Crystal  Symmetry  Functional  Result
cubic CaSiO3 perovskite  Pm-3m  PBEsol  conventional cell volume 45.59 Å³; number of formula units Z 1; volume per atom 9.117 Å³
Y2Tl2SSe3  P3m1  LDA  conventional cell volume 207.7 Å³; number of formula units Z 1